- WRuRhPt (space group Pmmm, orthorhombic): r2SCAN interband part of Im ε(ω) at a photon energy of 0.5 eV 48, interband part of Im ε(ω) at a photon energy of 0.75 eV 52, interband part of Im ε(ω) at a photon energy of 1 eV 59, interband part of Im ε(ω) at a photon energy of 1.25 eV 65, interband part of Im ε(ω) at a photon energy of 1.5 eV 51, interband part of Im ε(ω) at a photon energy of 2 eV 47
- BaAlSiH (space group P3m1, trigonal), (11-20) slab, outermost layer BaAlSiH, subsurface BaAlSiH, from the bulk band edges: HSE06 surface ionization potential 4.04 eV
- ScSe (space group P-6m2, hexagonal): r2SCAN Sc 3d PDOS at EF (states/eV/Sc atom) 0.49, Se 4p PDOS at EF (states/eV/Se atom) 0.019
- LaAuI2 (space group C2/m, monoclinic): r²SCAN+rVV10 net spin moment 0.00 μB/atom
- Ir7Sn (space group Fm-3m, cubic): HSE06 lowest ω_opt(Γ) (< 0 if imaginary) 98.62 1/cm
- NaMgAlAs2 (space group P2/m), temperature: 300: r2SCAN lattice thermal conductivity κL in the c direction at room temperature from the phonon BTE with the r2SCAN functional 1.25 W/m-K
- CdPb2HgSTe3 (space group Pm, monoclinic): HSE06 average volume per atom 37.5 A^3/atom
- Mg-for-Al or Mg-for-In substitution at the heterointerface of In0.5Al0.5As on (001)-oriented InP, 1.43×10¹⁴ cm⁻²: HSE06 energy change on moving the impurity from the main interface site to the In site in the bulk of InP 0.07 eV, energy to move the dopant from the main interface site to the In site in the third atomic layer of InP 0.01 eV, E(In site, 1st atomic layer of InP) − E(main interface site) 0.00 eV, energy change on moving the impurity from the main interface site to the Al site in the bulk of In0.5Al0.5As -0.02 eV